Calculated properties

Bi2 Ce1 O4 S1 [P4/mmm] was studied in r²SCAN+U (on a learned potential's structures, which DFT didn't relax again where its forces were small, with any size correction from that potential's own relaxations), where its migration barrier for O by vacancies equals 0.34 eV.